Simulation summary

tetragonal La2Pt3CuGe4 [#115] / r2SCAN / L* (CIELAB colour): 72 / CIELAB a*: 2 / yellowness (b*): 2 / C* value in CIELAB color space: 3
monoclinic La2AgAl2 [#12] / r2SCAN / L* (CIELAB colour): 83 / CIELAB a*: -1 / yellowness (b*): 1 / C* value in CIELAB color space: 1
orthorhombic La3Ag2Au9 [#71] / r2SCAN / L* (CIELAB colour): 77 / CIELAB a*: 3 / yellowness (b*): 11 / C* value in CIELAB color space: 11
tetragonal Ti3RhGa2 [#123] / r2SCAN / L* (CIELAB colour): 77 / CIELAB a*: 2 / yellowness (b*): 2 / C* value in CIELAB color space: 2
orthorhombic Sr3Sb2O [#63] / r2SCAN+rVV10 / L* (CIELAB colour): 66 / CIELAB a*: -3 / yellowness (b*): 22 / C* value in CIELAB color space: 23
monoclinic Ca2YHfAs4 [#10] / r2SCAN / L* (CIELAB colour): 67 / CIELAB a*: -4 / yellowness (b*): 8 / C* value in CIELAB color space: 9
tetragonal Rh2Ir3 [#139] / r2SCAN / L* (CIELAB colour): 91 / CIELAB a*: -1 / yellowness (b*): 1 / C* value in CIELAB color space: 1
rhombohedral La2Mg5Zn12 [#166] / r2SCAN / L* (CIELAB colour): 87 / CIELAB a*: -2 / yellowness (b*): 5 / C* value in CIELAB color space: 5